DFT results

1. EuBa<sub>2</sub>Sb<sub>2</sub> (space group P-3m1): DFT-HSE06 cell volume (Z = 1) 212.4 Å³, volume per atom 42.47 Å³
2. BaLa2Co (space group P-3m1): DFT-r2SCAN cell volume (4 atoms) 147.9 Å³, volume per atom 36.98 Å³
3. GeTiO<sub>3</sub> (space group R-3): DFT-PBEsol cell volume (hexagonal axes) 418.5 Å³, number of atoms in the cell 30
4. PdPtFe<sub>2</sub> (space group Pmmm): EAM (force field) cell volume (4 atoms) 52.02 Å³
5. Sn<sub>3</sub>AuRh (space group P3m1): DFT-r2SCAN cell volume (Z = 1) 112.8 Å³, volume per atom 22.55 Å³
6. ordered Hf<sub>0.25</sub>Zr<sub>0.75</sub>N (space group C2/m): DFT-r2SCAN cell volume (16 atoms) 190.8 Å³, volume per atom 11.93 Å³
7. Cu<sub>2</sub>SrSi<sub>2</sub> (space group I4/mmm): DFT-r2SCAN cell volume (10 atoms) 172.5 Å³
8. C40 TiSi<sub>2</sub> (space group P6<sub>2</sub>22): DFT-r2SCAN cell volume 125.8 Å³, number of formula units Z 3
9. Ga<sub>3</sub>Pd<sub>2</sub>Y (space group P6/mmm): DFT-r2SCAN cell volume 103.6 Å³, number of formula units Z 1
10. SrBaNH (space group P6<sub>3</sub>mc): DFT (LDA) cell volume 163.3 Å³, number of formula units Z 2, volume per atom 20.42 Å³
11. NaCl-type LaS: PET-OMAD-S (machine-learned potential) cell volume (8 atoms) 197.6 Å³
12. AlNi<sub>6</sub>Zr (space group P4/mmm): TM cell volume 94.16 Å³, number of formula units Z 1, volume per atom 11.77 Å³